Q: What does ωB97X give for Pb substituting for Sn in Ag2ZnSnS4 (space group I-4) (1 in 4)?
A: The theoretical gap between filled and empty levels is 5.500 eV.